Simulation summary

According to GGA-PBEsol, Au2V in Cmcm, no. 63 has a cell volume of 192.2 Å³ and a number of formula units Z of 4.
At the r²SCAN level, cubic perovskite BaMoO3 shows a volume of the conventional unit cell (Z = 1) of 65.86 Å³ and a volume per atom of 13.17 Å³.